1. InLiSi2O6 pyroxene: HSE06 magnetic moment 0.00 μB per formula unit
2. SnGaNa in F-43m: r2SCAN+rVV10 magnetic moment 0.00 μB per formula unit
3. Li2MgC2O6 in P-1: r²SCAN magnetic moment 0.00 μB per formula unit
4. Mg3CdZn4Si6As12S2 in Pmm2: r2SCANh magnetic moment 0.00 μB per formula unit
5. LiNi2P2 in I4/mmm: r²SCAN magnetic moment 0.00 μB per formula unit
6. Mn2CoSn3 in Cmmm: r²SCAN magnetic moment 8.05 μB per formula unit
7. YBa2F7 in P-1: r²SCAN magnetic moment 0.00 μB per formula unit
8. MoO3 in P4/nmm: r2SCAN+U magnetic moment 0.00 μB per formula unit
9. Bi2RuFeO6 in R3: RPBE (remark: not the ground state) magnetic moment 3.91 μB per formula unit
10. Ti3InH in P63/mmc: PBEsol magnetic moment 0.00 μB per formula unit
11. CuAlTe2 (copper aluminum ditelluride) in Pmc2_1: r2SCAN+D4 magnetic moment 0.00 μB per formula unit
12. Cu3NiCoPt in Cm: PBEsol (remark: another spin order may be lower) magnetic moment 1.92 μB per formula unit